Calculated properties

At the r2SCAN level, HfZr$_{4}$C$_{4}$ (hafnium zirconium carbide) in P-1, triclinic shows a magnetic moment of 0.00 μB/formula unit.
According to r2SCAN, SrCa$_{4}$O$_{5}$ (strontium calcium oxide) in C2/m, monoclinic has a total spin moment per formula unit of 0.00 μB.